Computed values

Task: estimate the DFT-PBEsol result for CsNbSe3 (space group Pm-3m).
Answer: unit cell volume 132.6 Å³ and number of formula units Z 1

Q: What does DFT-PBEsol give for CsLaSi4 (space group Pmmm)?
A: The unit cell volume is 162.4 Å³ and the number of formula units Z is 1.

Q: What does SevenNet-l3i5 (machine-learned potential) give for In3AlN4 (space group Cm)?
A: The unit cell volume is 465.7 Å³, the number of formula units Z is 4 and the volume per atom is 14.55 Å³.

Q: What does DFT-r2SCAN give for SrPt2 (space group Fd-3m)?
A: The conventional cell volume is 478.0 Å³ and the number of formula units Z is 8.

Task: estimate the DFT-r2SCAN result for Cu (space group Fm-3m).
Answer: unit cell volume (4 atoms) 45.70 Å³

Task: estimate the MACE-MPA-0 (machine-learned potential) result for HgMnS2 (space group Cm).
Answer: cell volume (8 atoms) 197.7 Å³

Task: estimate the GFN1-xTB (tight binding) result for GeSi6C (space group Pm).
Answer: volume of the unit cell 153.8 Å³, number of atoms in the cell 8 and volume per atom 19.22 Å³

Task: estimate the r²SCAN+rVV10 result for CoMnSe2 (space group P-4m2).
Answer: unit-cell volume 87.72 Å³ and number of atoms in the cell 4

Q: What does DFT-PBEsol give for NpNi2Ge2 (space group I4/mmm) (remark: not the ground state; doubtful)?
A: The conventional cell volume (Z = 2) is 155.5 Å³.

Q: What does optPBE-vdW give for Bi2OSeCl2 (space group Cm)?
A: The unit-cell volume is 313.5 Å³, the number of atoms in the cell is 12 and the volume per atom is 26.13 Å³.

Q: What does r²SCAN+SOC give for Hf2AlC (space group R-3m)?
A: The conventional cell volume (hexagonal axes) is 197.8 Å³, the number of formula units Z is 3 and the volume per atom is 16.48 Å³.

Q: What does r²SCAN+rVV10 give for InMo3Te3 (space group P6_3/m)?
A: The unit cell volume is 354.8 Å³, the number of atoms in the cell is 14 and the volume per atom is 25.34 Å³.